First-principles data

Compound	Symmetry	System	Functional	Result
Ta5Nb4Pt	-	(110) film, about 9 Å thick ({110} on the underlying cubic axes), with V for the outermost Nb	DFT (PBEsol)	average nearest-neighbor distance ⟨d_NN⟩ 2.643 Å; z_max − z_min of the atomic positions 6.784 Å; minimum distance d_min from a substitution site to any atom in the rest of the slab 2.579 Å
LaAg2Sn	#194	(10-10) surface, 12.4 Å film	r2SCAN meta-GGA	average nearest-neighbor distance ⟨d_NN⟩ 2.926 Å; slab thickness d between the centres of the outermost atoms 10.78 Å; shortest interatomic distance 2.843 Å
LuPO4	I41/a	(001) surface, 11.0 Å film	HSE06 hybrid DFT	average nearest-neighbor distance ⟨d_NN⟩ 1.664 Å; slab thickness d between the centres of the outermost atoms 9.984 Å; shortest interatomic distance 1.531 Å
Ir5Rh4Co	#123	(101) surface, 10.6 Å film	DFT (PBEsol)	average nearest-neighbor distance ⟨d_NN⟩ 2.576 Å; slab thickness d between the centres of the outermost atoms 9.809 Å; shortest interatomic distance 2.484 Å